* MgZnSe2 (R3m): GGA-PBEsol hole mass (harmonic mean over directions) 0.310 m_e, shear modulus (Hill average) 19.87 GPa, Young's modulus (Hill average) 53.20 GPa, elastic constant C11 87.04 GPa, elastic constant C12 40.34 GPa
* Sr₂BN₂I (R-3m): revTPSS (remark: doubtful) hole mass (harmonic mean over directions) 3.512 m_e
* Sr3Bi2Te6 (R-3m): rev-vdW-DF2 hole mass (harmonic mean over directions) 0.669 m_e
* Ca₂B₂SiO₇ (P-42₁m), -2% uniaxial strain along [100]: DFT-LDA (remark: doubtful) hole mass (harmonic mean over directions) 3.220 m_e
* C6H8O4 (P1), at 1 GPa: r2SCAN+D3(BJ) hole mass (harmonic mean over directions) 4.316 m_e
* CoRb₂CsO₄ (I-4m2): r²SCAN hole mass (harmonic mean over directions) 2.149 m_e
* ZnCdMg₄O₆ (P2/m): PBEsol+D3(BJ) hole mass (harmonic mean over directions) 1.070 m_e
* Ag2TaPO6 (P-1): r²SCAN hole mass (harmonic mean over directions) 2.701 m_e, highest zone-centre vibration of the computed cell 1092 cm⁻¹
* Li₂HSbS₄ (P1): GAM (remark: doubtful) hole mass (harmonic mean over directions) 1.813 m_e
* ZnSe (P42/mnm), -1.5% biaxial strain in the (100) plane: DFT-LDA hole mass (harmonic mean over directions) 0.348 m_e [experimental value: unstrained ZnSe (zincblende, F-43m): hole mass = 0.6 m_e]
* MgB₂SiO₆ (R-3): GGA-PBEsol (remark: doubtful) hole mass (harmonic mean over directions) 1.379 m_e
* Al₂B₂N₃As (Imm2): HLE16 hole mass (harmonic mean over directions) 0.754 m_e
* Cd₂RbBO₃Cl₂ (R32): r2SCAN+D3(BJ) hole mass (harmonic mean over directions) 2.177 m_e, highest zone-centre vibration of the computed cell 1250 cm⁻¹
* ScTlF6 (R-3): r²SCAN (remark: doubtful) hole mass (harmonic mean over directions) 5.655 m_e
* SnMnNa₂I₆ (R3): HISS hole mass (harmonic mean over directions) 0.712 m_e, shear modulus (Hill average) 7.70 GPa, Young's modulus (Hill average) 20.43 GPa, elastic constant C11 28.96 GPa, elastic constant C12 13.69 GPa, elastic constant C13 15.35 GPa
* tribasic sodium phosphate (I-42m), on the lattice of Ag3PO4: r²SCAN hole mass (harmonic mean over directions) 5.304 m_e
* Sn₃Sr₄O₁₀ (I4/mmm): GGA-PBEsol hole mass (harmonic mean over directions) 1.213 m_e
* Sb₂S₂Te (R-3m): PBEsol+D3 hole mass (harmonic mean over directions) 0.093 m_e, shear modulus (Hill average) 32.15 GPa, Young's modulus (Hill average) 81.02 GPa, elastic constant C11 104.7 GPa, elastic constant C12 34.23 GPa
* tetrafluoroethene (P2₁/c), at 2 GPa: rev-vdW-DF2 (remark: doubtful) hole mass (harmonic mean over directions) 3.931 m_e
* Al₇GaAs₈ (Pmm2): r²SCAN hole mass (harmonic mean over directions) 0.247 m_e
* FeLaBa₂O₆ (Fm-3m): r²SCAN (remark: not the ground state; doubtful) hole mass (harmonic mean over directions) 1.757 m_e
* RuN₃O₃Br (P6₃mc): HSE06+D3 (remark: doubtful) hole mass (harmonic mean over directions) 2.288 m_e
* α-rhombohedral boron: LMBJ hole mass (harmonic mean over directions) 0.297 m_e [experimental value: B (β-rhombohedral, R-3m): hole mass = 1.8 m_e]
* AlBiF₆ (R-3): r2SCAN+D4 (remark: doubtful) hole mass (harmonic mean over directions) 4.977 m_e
* RbAlAsH (P3m1): r²SCAN (remark: doubtful) hole mass (harmonic mean over directions) 0.512 m_e
* Al₂BeSiN₄ (I-42m): GGA-PBEsol (remark: doubtful) hole mass (harmonic mean over directions) 0.712 m_e
* Tl₂HSI (P4mm): DFT-LDA hole mass (harmonic mean over directions) 0.256 m_e
* V₂CdMgO₇ (C2): SCAN+rVV10 (remark: doubtful) hole mass (harmonic mean over directions) 3.099 m_e
* zincblende cadmium selenide, +2.4% biaxial strain in the (110) plane, other dimensions held: SCAN hole mass (harmonic mean over directions) 0.211 m_e, energy relative to the unstrained cell 10.76 meV/atom, mean in-plane stress, positive in tension 2.576 GPa [experimental value: unstrained CdSe (P63mc): hole mass = 0.6 m_e (density-of-states)]
* neon (Im-3m): LDA+SOC (remark: doubtful) hole mass (harmonic mean over directions) 5.743 m_e
* SnCdK₂Cl₆ (R3), on the lattice of K2CdSnBr6: r²SCAN hole mass (harmonic mean over directions) 1.290 m_e, elastic constant C11 -5.23 GPa, elastic constant C12 12.18 GPa, elastic constant C13 -9.02 GPa, elastic constant C33 -4.82 GPa
* Ag2HgGeTe3S (P1): r²SCAN hole mass (harmonic mean over directions) 0.186 m_e, energy of mixing from Ag2HgGeTe4 and Ag2HgGeS4 in the I-4 structure 14.29 meV/atom